[DFT-r2SCAN] double perovskite Sr2AlTaO6: pressure derivative of the band gap = 8.5 meV/GPa, calculated V(dE_g/dV) = -1.60 eV, calculated volume deformation potential of the minimum direct band gap = -1.60 eV, bulk modulus (K) = 188 GPa
[r²SCAN+rVV10] trigonal GaAlTeS (P3m1, No. 156): pressure derivative of the band gap = -123 meV/GPa, calculated V(dE_g/dV) = 2.91 eV, calculated volume deformation potential of the minimum direct band gap = -0.14 eV, bulk modulus (K) = 23.6 GPa
[r²SCAN+rVV10] TlTbP2Se6 (P21) (remark: 4f levels left out): pressure derivative of the band gap = -100 meV/GPa, calculated V(dE_g/dV) = 2.90 eV, calculated volume deformation potential of the minimum direct band gap = 2.51 eV, bulk modulus (K) = 29.0 GPa
[r²SCAN+U] tungsten bronze-type K2CeTa5O15: pressure derivative of the band gap = -14.1 meV/GPa, calculated V(dE_g/dV) = 2.55 eV, calculated volume deformation potential of the minimum direct band gap = 2.12 eV, bulk modulus (K) = 181 GPa